[r2SCAN+U] Cu2O(SeO3) (space group P21/c): volume of the unit cell = 353.4 Å³, number of formula units Z = 4, volume per atom = 12.62 Å³
[PET-OMAD-S (machine-learned potential)] hexagonal La2O3 (space group P-3m1) (remark: doubtful: it relaxed to a cell whose proportions differ from the given one's by over 8%): volume of the unit cell = 79.17 Å³, number of atoms in the cell = 5
[N12] SnZnSb2 (space group I-42d): volume of the unit cell (Z = 4) = 501.0 Å³, volume per atom = 31.31 Å³
[GGA-PBEsol] MnMoTa2 (space group Fm-3m): volume of the unit cell (Z = 4) = 242.6 Å³
[r2SCAN+rVV10] CdCl2 (space group R-3m): volume of the unit cell (hexagonal axes, Z = 3) = 222.0 Å³
[r²SCAN] Au5Y (space group P6/mmm): volume of the unit cell (6 atoms) = 121.8 Å³
[DFT-LDA] Sn2O3 (space group Pmn21): volume of the unit cell (10 atoms) = 146.0 Å³
[PET-OMAD-S (machine-learned potential)] PdTiZr (space group P4/nmm) (remark: doubtful: it relaxed to a cell whose proportions differ from the given one's by over 8%): volume of the unit cell = 104.7 Å³, number of atoms in the cell = 6
[r2SCAN+U] TcNiSb2O6 (space group C2/c): volume of the unit cell = 507.6 Å³, number of formula units Z = 4
[HSE] K2La4Al3Nb2WO18 (space group P-3): volume of the unit cell (Z = 1) = 355.5 Å³
[MACE-MPA-0 (machine-learned potential)] Mo2Nb2Ta2C3 (space group C2/m): volume of the unit cell = 241.8 Å³, number of atoms in the cell = 18
[GGA-PBEsol] ordered NiGe0.5Si0.5 (space group P21/m): volume of the unit cell (16 atoms) = 199.2 Å³
[r²SCAN] TiLi4O4 (space group P-421c): volume of the unit cell (Z = 2) = 169.4 Å³
[GGA-PBEsol] rock-salt ScN (space group Fm-3m): volume of the unit cell (8 atoms) = 89.46 Å³, volume per atom = 11.18 Å³
[MACE-MPA-0 (machine-learned potential)] AlCo4Ti5 (space group P4/mmm): volume of the unit cell (10 atoms) = 138.5 Å³, volume per atom = 13.85 Å³
[PET-OMat-S (machine-learned potential)] ordered Sr0.25Ba0.75S (space group P4/mmm): volume of the unit cell (8 atoms) = 258.5 Å³
[CHGNet 0.3.0 (machine-learned potential)] Hf2GeTiO8 (space group P-42m): volume of the unit cell = 126.4 Å³, number of atoms in the cell = 12
[PET-OMAD-S (machine-learned potential)] Cu3ScIn2O6 (space group C2/m): volume of the unit cell (Z = 2) = 319.7 Å³, volume per atom = 13.32 Å³
[r2SCAN+SOC] InHfSeS (space group R3m): volume of the unit cell (hexagonal axes, Z = 3) = 300.4 Å³, volume per atom = 25.03 Å³
[MACE-MPA-0 (machine-learned potential)] B2 TiRu (space group Pm-3m): volume of the unit cell = 29.13 Å³, number of atoms in the cell = 2, volume per atom = 14.56 Å³
[r²SCAN] BiZnTi (space group I4/mmm): volume of the unit cell = 244.7 Å³, number of atoms in the cell = 12
[GGA-PBEsol] Al2AsSb (space group P3m1): volume of the unit cell = 104.1 Å³, number of formula units Z = 1, volume per atom = 26.02 Å³
[r²SCAN] Cr2PtPdFeTe4 (space group P3m1): volume of the unit cell = 223.7 Å³, number of atoms in the cell = 9
[r2SCAN+rVV10] ScGeSbTe4 (space group Cm): volume of the unit cell = 418.1 Å³, number of formula units Z = 2
[r²SCAN] InPt2Y2 (space group P4/mbm): volume of the unit cell (10 atoms) = 219.8 Å³
[r²SCAN] L10 CdPd: volume of the unit cell = 33.84 Å³, number of atoms in the cell = 2
[PET-OMat-S (machine-learned potential)] GaInCuAuSe4 (space group I-4): volume of the unit cell = 407.0 Å³, number of formula units Z = 2
[GGA-PBEsol] NbTa3Si3 (space group Cmcm): volume of the unit cell (28 atoms) = 438.9 Å³, volume per atom = 15.68 Å³
[r²SCAN] Bi2ZnAg2Cs2 (space group C2/m): volume of the unit cell = 574.3 Å³, number of formula units Z = 2
[MACE-MPA-0 (machine-learned potential)] Pb2SnGe3 (space group I-4m2): volume of the unit cell = 371.2 Å³, number of formula units Z = 2
[r²SCAN] Pd2YMg (space group Fm-3m): volume of the unit cell (16 atoms) = 303.2 Å³
[GGA-PBEsol] LaTi2Pd2 (space group Fmmm) (remark: doubtful: it relaxed to a cell whose proportions differ from the given one's by over 8%): volume of the unit cell (20 atoms) = 403.4 Å³, volume per atom = 20.17 Å³